{"formula": "Bi2Sb2S3", "sg": "#166", "case": "conduction-band electrons", "xc": "r2SCAN with spin–orbit coupling", "remark": "The undoped crystal's own electrons and holes change the coefficient by 10 μV/K or more up to 10¹⁸ per cm³ at 300 K, up to 10¹⁹ at 600 K and up to 10²⁰ at 900 K, and the second set's often at heavier doping and lower temperature too. Those values hang on the gap, and on giving electrons and holes the same relaxation time. r2SCAN usually makes a gap too narrow. HSE06 gives these bands a gap of 0.20 eV", "Seebeck coefficient at 300 K (doping 1e+18 per cm³) [μV/K]": -262, "Seebeck coefficient at 300 K (doping 1e+19 per cm³) [μV/K]": -210, "Seebeck coefficient at 300 K (doping 1e+20 per cm³) [μV/K]": -103, "Seebeck coefficient at 300 K (doping 1e+21 per cm³) [μV/K]": -46}
{"formula": "Au5AgLa6", "sg": "#71", "xc": "r²SCAN", "states at the Fermi level per eV per atom of its element (La 5d)": 1.02, "states at the Fermi level per eV per atom of its element (La 4f)": 0.13, "states at the Fermi level per eV per atom of its element (Ag 4d)": 0.067, "states at the Fermi level per eV per atom of its element (Au 5d)": 0.091}
{"formula": "CuRhSr2", "sg": "#160", "xc": "r2SCAN+rVV10", "reflectance (450 nm) [%]": 47, "reflectance (550 nm) [%]": 45, "reflectance (633 nm) [%]": 45, "reflectance (650 nm) [%]": 45}
{"formula": "half-Heusler TiPtGe", "sg": "F-43m", "case": "+1% uniaxial strain along [001]", "xc": "LDA", "energy relative to the unstrained cell [meV/atom]": 0.611, "uniaxial stress, positive in tension [GPa]": 1.159}
{"formula": "BaCdIrZn6", "sg": "P3m1", "xc": "HSE06", "volume [Å³/atom]": 19.4}
{"formula": "a-Hf0.5Nb0.5O1.37N0.59 on a GaN substrate", "xc": "dielectric-dependent PBE0", "remark": "a learned potential made the glass", "theoretical insulator gap [eV]": 3.653}
{"formula": "AlIrSr2", "sg": "#160", "xc": "r2SCAN+rVV10", "states at Fermi level with spin-orbit coupling [per eV per atom]": 0.67}
{"formula": "half-Heusler CuMgSb", "xc": "r²SCAN", "bulk modulus [GPa]": 75}
{"formula": "C4H4Br2O2", "sg": "#61", "xc": "r2SCAN+rVV10", "distance to the next valence band [eV]": 0.00}
{"formula": "Hg2CuRb3Cl8", "sg": "#164", "xc": "r2SCAN+rVV10", "electron mass (in the ab plane) [m_e]": 0.37, "electron mass (along c) [m_e]": 0.71}
{"formula": "ZnHg3MgTe5", "sg": "#160", "case": "+2.4% strain along [11-20], no Poisson relaxation", "xc": "PBEsol", "lowest optical phonon at the zone centre (negative if imaginary) [cm⁻¹]": 17.42}
{"formula": "Al2Mn2YC", "sg": "#123", "case": "Ge_C center, substituted fraction x = 1/4", "xc": "PBEsol+DMFT", "largest lasting moment of a d shell in the paramagnet [μB]": 2.277, "largest instantaneous moment of a d shell [μB]": 2.808}
{"formula": "Y4N2S3", "sg": "#12", "case": "temp. 300 K", "xc": "r²SCAN", "median speed (heat carriers along the worst direction) [km/s]": 2.1, "median lifetime (heat carriers along the worst direction) [ps]": 18}
{"formula": "Ba2SiAsP", "sg": "#59", "xc": "r2SCAN+rVV10", "wavelength (dip in reflectance) [nm]": 560, "reflectance (dip in reflectance) [%]": 28}
{"formula": "NdPdGa", "sg": "Pnma", "xc": "r²SCAN", "elastic constant (C11) [GPa]": 118, "elastic constant (C12) [GPa]": 61.0, "elastic constant (C13) [GPa]": 73.4, "elastic constant (C22) [GPa]": 146, "elastic constant (C23) [GPa]": 93.0, "elastic constant (C33) [GPa]": 125}
{"formula": "Hg2K", "sg": "#74", "xc": "r²SCAN", "bulk modulus [GPa]": 16}